DFT results

r²SCAN run on GdHg3 (P63/mmc) finished: E_hull = 0.0 meV atom⁻¹, cohesive energy per atom = 1.76 eV per atom, electronic DOS g(EF) = 0.48 per eV per atom, bare Sommerfeld coefficient = 4.56 mJ/(mol K²), ρ = 13.23 g/cm^3, formation energy E_f calculated with spin–orbit coupling (SOC) = -0.467 eV per atom
r²SCAN run on LaY4Sc2 (P1) finished: E_hull = 82 meV atom⁻¹, cohesive energy per atom = 3.99 eV per atom, electronic DOS g(EF) = 1.11 per eV per atom, bare Sommerfeld coefficient = 18.34 mJ/(mol K²), ρ = 4.37 g/cm^3
PET-OMAD-S (machine-learned potential) run on V3Te (Pm-3n) finished: lowest optical phonon frequency at Γ (imaginary shown as negative) = 129.1 cm-1, mean linear expansion coefficient α at 300 K = 8.539 10⁻⁶/K, overall Grueneisen parameter (T = 300 K) = 1.794, isobaric heat capacity Cp at T = 300 K = 91.64 J/(mol K), S at 298.15 K = 102.80 J/(mol K)
PBEsol+DMFT run on TaVB4 (P6/mmm), (11-20) face, 4.6 Å thick film finished: coefficient of the T-linear term in the electronic heat capacity = 6.096 mJ/(mol K²)
GGA-PBEsol run on Lu3Al (Pm-3m) finished: lowest optical phonon frequency at Γ (imaginary shown as negative) = 95.43 cm-1, mean linear expansion coefficient α at 300 K = 12.55 10⁻⁶/K, overall Grueneisen parameter (T = 300 K) = 1.307, isobaric heat capacity Cp at T = 300 K = 100.72 J/(mol K), S at 298.15 K = 175.04 J/(mol K)
r²SCAN run on Sr2Au3Ga (Pmm2) finished: E_hull = 5 meV atom⁻¹, cohesive energy per atom = 3.54 eV per atom, electronic DOS g(EF) = 0.56 per eV per atom, bare Sommerfeld coefficient = 7.92 mJ/(mol K²), ρ = 9.14 g/cm^3, formation energy E_f calculated with spin–orbit coupling (SOC) = -0.759 eV per atom
r²SCAN+rVV10 run on Ba6Pd2HBr3 (C2/m) finished: E_hull = 55 meV atom⁻¹, cohesive energy per atom = 3.63 eV per atom, electronic DOS g(EF) = 0.68 per eV per atom, bare Sommerfeld coefficient = 19.2 mJ/(mol K²), ρ = 5.12 g/cm^3
r²SCAN run on Sc2Ni7 (P63/mmc) finished: E_hull = 3 meV atom⁻¹, cohesive energy per atom = 4.87 eV per atom, electronic DOS g(EF) = 0.79 per eV per atom, bare Sommerfeld coefficient = 16.74 mJ/(mol K²), ρ = 7.24 g/cm^3
r²SCAN run on ZrPd3Al2 (P4/mmm) finished: E_hull = 48 meV atom⁻¹, cohesive energy per atom = 5.03 eV per atom, electronic DOS g(EF) = 0.50 per eV per atom, bare Sommerfeld coefficient = 7.08 mJ/(mol K²), ρ = 8.32 g/cm^3
GGA-PBEsol run on B2 PdAl (Pm-3m) finished: mean linear expansion coefficient α at 300 K = 13.25 10⁻⁶/K, overall Grueneisen parameter (T = 300 K) = 2.493, isobaric heat capacity Cp at T = 300 K = 48.00 J/(mol K), S at 298.15 K = 65.04 J/(mol K)
r²SCAN, quasi-harmonic to first order, at constant pressure, with the electrons' part, if any run on eta-Mo3Mn3C finished: r2SCAN-calculated heat capacity Cp at 300 K = 156.8 J/(mol K)
a learned potential, harmonic, at constant volume, on a structure that the potential relaxed and DFT didn't run on Sc2W3GeSi3 (Pnma), element: Ge finished: lattice specific heat Cv at 298 K (harmonic phonons, ML potential) = 198.0 J/(mol K)
r²SCAN, harmonic run on Y7ScV8O32 (I-4) finished: upper bound over lower bound of the lowest forbidden phonon frequency range (DFT-r2SCAN, 1 if there is none) = 1.41, vibrational zero-point energy at the r²SCAN level = 72.8 meV atom⁻¹, vib. entropy (298 K, r2SCAN) = 864 J/(mol K)
r²SCAN run on Co2Ni3Pt3 (Immm) finished: E_hull = 11 meV atom⁻¹, cohesive energy per atom = 5.17 eV per atom, electronic DOS g(EF) = 0.86 per eV per atom, bare Sommerfeld coefficient = 16.16 mJ/(mol K²), ρ = 14.54 g/cm^3, formation energy E_f calculated with spin–orbit coupling (SOC) = -0.108 eV per atom
r²SCAN run on MnRhGe (Ima2) finished: E_hull = 0.0 meV atom⁻¹, cohesive energy per atom = 4.71 eV per atom, electronic DOS g(EF) = 0.37 per eV per atom, bare Sommerfeld coefficient = 2.61 mJ/(mol K²), ρ = 8.68 g/cm^3
r²SCAN+rVV10 run on amorphous Al63Hf15Zr15Y7 oxynitride with 40% N (remark: a learned potential made the glass) finished: phonon entropy at 300 K = 1.90 k_B per atom, E_ZPE = 82.2 meV atom⁻¹